Computed values

PET-OMat-S+D3(BJ) (machine-learned potential) gives rhombohedral MgZnSiGeO6 (R3) a unit cell volume (hexagonal axes, 30 atoms) of 284.3 Å³.
PBE+D3 gives AuI (P42/ncm) a unit cell volume (Z = 4) of 251.2 Å³ and a volume per atom of 31.40 Å³.